{"formula": "CrIr₂Ta", "sg": "I4/mmm", "case": "193Ir Mössbauer spectrum", "xc": "DFT (r2SCAN)", "chemical isomer shift of Ir relative to iridium metal [mm/s]": 0.94}
{"formula": "As₃K₅Pb₃", "sg": "Pnma", "xc": "hybrid DFT (HSE06)", "calculated E_g (direct) [eV]": 1.26, "calculated band gap with SOC [eV]": 1.00, "calculated minimum direct band gap with spin-orbit coupling [eV]": 1.00}
{"formula": "EuGe₂Ru₂", "sg": "I4/mmm", "xc": "DFT (r2SCAN)", "bulk modulus B [GPa]": 107}
{"formula": "AlH₆K₂Li", "sg": "R-3m", "case": "Mg_{Al}, site 3a at 0 0 0", "xc": "hybrid DFT (HSE06)", "trap level E_t − E_v (+1/-1) [eV]": 1.40, "trap depth E_c − E_t (+1/-1) [eV]": 2.29}
{"formula": "ScAuZn2", "sg": "Fm-3m", "case": "197Au Mössbauer spectrum", "xc": "DFT (r2SCAN)", "quadrupole splitting (QS) at the Au site [mm/s]": 0.00}
{"formula": "HfO₆Si₂", "sg": "C2/c", "xc": "DFT (r2SCAN)", "principal EFG component V_zz at the Hf site [×10²¹ V/m²]": -11.4, "EFG asymmetry (Hf)": 0.82, "magnitude of the Hf quadrupole coupling constant [MHz]": 930, "highest nuclear quadrupole resonance frequency of hafnium [MHz]": 185, "principal EFG component V_zz at the Si site [×10²¹ V/m²]": 2.28, "EFG asymmetry (Si)": 0.42}
{"formula": "Cu₆InY₁₂", "sg": "Im-3", "xc": "DFT (r2SCAN)", "Im ε_inter at ħω = 0.5 eV": 65, "Im ε_inter at ħω = 0.75 eV": 49, "Im ε_inter at ħω = 1 eV": 40, "Im ε_inter at ħω = 1.25 eV": 35, "Im ε_inter at ħω = 1.5 eV": 22, "Im ε_inter at ħω = 2 eV": 16}
{"formula": "Cd(OH)Br", "sg": "P63mc", "xc": "HSE06+D3", "enthalpy of formation [eV atom⁻¹]": -1.08}
{"formula": "Se₈Sn₃Te", "sg": "R-3m", "case": "Tb_{Te}, in the growth that favours it most", "xc": "r²SCAN+rVV10 with HSE06 band edges", "remark": "further charges may be stable", "midgap formation energy [eV]": 1.21}
{"formula": "O₁₂P₃SbTiZn", "sg": "R3c", "xc": "DFT (r2SCAN)", "distance to the convex hull [meV per atom]": 93, "cohesive energy (E_coh) [eV atom⁻¹]": 5.22, "volumetric mass density [g/cm^3]": 3.93, "formation energy with SOC [eV atom⁻¹]": -2.276}
{"formula": "Pt", "sg": "Im-3m", "xc": "hybrid DFT (HSE06)", "calculated E_gap [eV]": 0.00, "observed": "Pt (phase not stated): band gap = 0 eV (a metal, no gap)"}
{"formula": "Pb₂SnTe₄Zn", "sg": "Pm", "xc": "hybrid DFT (HSE06)", "atomic volume [Å³ per atom]": 38.7}
{"formula": "AsFSrTi", "sg": "P4/nmm", "xc": "DFT (r2SCAN)", "CIE 1976 lightness": 63, "a* (CIELAB colour)": -1, "b* (CIELAB color)": 2, "metric chroma C*_ab": 2}
{"formula": "AsCoO₆Zn₂", "sg": "C2/c", "xc": "r²SCAN+U", "principal EFG component V_zz at the Zn site [×10²¹ V/m²]": -2.80, "EFG asymmetry (Zn)": 0.23, "magnitude of the Zn quadrupole coupling constant [MHz]": 8.27, "highest nuclear quadrupole resonance frequency of zinc [MHz]": 2.45, "principal EFG component V_zz at the Co site [×10²¹ V/m²]": 3.50, "EFG asymmetry (Co)": 0.31}
{"formula": "Al₂BGaSb₄", "sg": "Pm", "xc": "r²SCAN+SOC", "orientationally averaged effective hole mass (harmonic average) [mₑ]": 0.118, "excess enthalpy over a mechanical mixture of Pmm2 GaAl₃Sb₄ and Pmm2 GaB₃Sb₄ [meV per atom]": 61.40}
{"formula": "CSnV₂", "sg": "R-3m", "xc": "DFT (r2SCAN)", "plasma frequency [eV]": 3.99, "RMS Fermi velocity [×10⁵ m/s]": 3.74, "ρ_0λ product [×10⁻¹⁶ Ω m²]": 12.7, "smallest principal plasma frequency [eV]": 2.05, "ω_p,max [eV]": 4.67, "figure of merit ρλ along the optimal transport axis [×10⁻¹⁶ Ω m²]": 9.37}
{"formula": "As₆HfPu₂Sr₃", "sg": "C2/m", "xc": "r²SCAN+rVV10", "m_e* [mₑ]": 14.00}
{"formula": "L21 AlNi₂Sc", "xc": "DFT (r2SCAN)", "bulk modulus B [GPa]": 145}
{"formula": "Ga₆SrY₂", "sg": "P6/mmm", "xc": "DFT (r2SCAN)", "reflectance trough wavelength [nm]": 450, "reflectance R(λ_dip) [%]": 38}
{"formula": "amorphous Ta₂O₅–TiO₂ (60 mol% Ta₂O₅, 40 mol% TiO₂)", "xc": "r²SCAN+rVV10", "remark": "a learned potential made the glass", "harmonic specific heat at 500 K [J g⁻¹ K⁻¹]": 0.398, "harmonic specific heat at 600 K [J g⁻¹ K⁻¹]": 0.413}
{"formula": "Fm-3m BaS(100) on top of P4₂/mnm SnO₂(100)", "xc": "r²SCAN+rVV10 with HSE06 band edges", "valence band offset (BaS relative to SnO₂) [eV]": 2.38, "conduction band offset (BaS relative to SnO₂) [eV]": 2.59}
{"formula": "alpha-quartz silica", "sg": "P3₂21", "case": "C_{Si}", "xc": "hybrid DFT (HSE06)", "remark": "some electrons of C_Si(-2) may be the host's own; the host may rearrange around C_Si(-2); shallow levels aren't counted", "minimum stable charge [e]": -2}
{"formula": "AlNaO₈Si₃", "sg": "P-1", "xc": "a learned potential, Reuss's bound at 300 K, on a structure that the potential relaxed and DFT didn't", "MLIP-predicted bulk modulus (Reuss average) at 300 K [GPa]": 56.0, "observed": "bulk modulus = 55 GPa (low albite, single crystal, high-pressure X-ray diffraction)"}
{"formula": "Ba10NiTi8NbO30", "sg": "I4/mmm", "xc": "r²SCAN+U", "μ_0M [T]": 0.021, "spin polarization P at the Fermi energy [%]": 28}